DFT results

crystal & symmetry & system & observed & functional & theoretical band gap [eV] \\
\hline
SrAuGe3 & I4mm & - & - & DFT-r2SCAN & 0.00 \\
Zn2SnSiP4 & I-4 & - & - & DFT-HSE06 & 1.94 \\
HgSnF6 & R-3 & - & - & DFT-PBEsol & 2.42 \\
LaRhSi2 & Cmcm & (001) surface, 6.3 Å film & bulk LaRhSi2 (oC16 (CeNiSi2 type), Cmcm): band gap = 0 eV (a metal, no gap) & rev-vdW-DF2 & 0.00 \\
C3H6NNaO4 & P21/c & - & - & r²SCAN+rVV10 & 3.89 \\
YV2Pd9 & P4/mmm & - & - & DFT-r2SCAN & 0.00 \\
CaGa2O4 & P2/m & - & - & DFT-r2SCAN & 3.83 \\
Fr2AcAgCl6 & Fm-3m & - & - & DFT-HSE06 & 4.68 \\